1. Y2Co3Ge (space group R-3m, No. 166): DFT (r2SCAN) paramagnetic Curie temperature θp 1130 K
2. K2CoCl4 (space group P21/m): r2SCAN+U+rVV10 paramagnetic Curie temperature θp -3.8 K
3. BaGaIrO6 (space group P312): DFT (r2SCAN) paramagnetic Curie temperature θp -111 K
4. Ba4TiIrO8 (space group Cmmm): DFT (r2SCAN) paramagnetic Curie temperature θp -4.3 K
5. BaInCrF6 (space group P3m1, No. 156): r2SCAN+U paramagnetic Curie temperature θp -0.69 K
6. CsNa2Fe3(P2O7)2Cl (space group C2/c, No. 15): r2SCAN+U paramagnetic Curie temperature θp -31 K
7. SrRuF6 (space group P-1, No. 2): DFT (r2SCAN) (remark: Some of its fitted couplings may be false, so none of these values can be relied on) paramagnetic Curie temperature θp 0.44 K
8. Sr2HfMoO6 (space group P21/c, No. 14): r2SCAN+U paramagnetic Curie temperature θp -16 K
9. WP3O9 (space group Cc): r2SCAN+U paramagnetic Curie temperature θp -0.63 K
10. Rb3Mn2Br8 (space group R-3m): DFT (r2SCAN) paramagnetic Curie temperature θp 180 K
11. Mg4MnN4 (space group P-1, No. 2): DFT (r2SCAN) paramagnetic Curie temperature θp -25 K
12. Mn5(AsO4)3Cl (space group P63/m): r2SCAN+U paramagnetic Curie temperature θp -74 K
13. MgTcBr6 (space group P-31m, No. 162): r2SCAN+rVV10 paramagnetic Curie temperature θp -69 K
14. MoSeCl3 (space group C2/c): r2SCAN+U+rVV10 paramagnetic Curie temperature θp -1000 K
15. Ba2VF8 (space group C2/m, No. 12): r2SCAN+U paramagnetic Curie temperature θp -1.0 K
16. GdAt2Br (space group C2/m): r2SCAN+rVV10 paramagnetic Curie temperature θp -4.6 K